DFT results

tetragonal YZnIn6 (P4/mmm), Zn_Y[0], calculated in a cell of 32 atoms; DFT (LDA); DOS within ~0.4 eV of E_F 0.491 states/eV per atom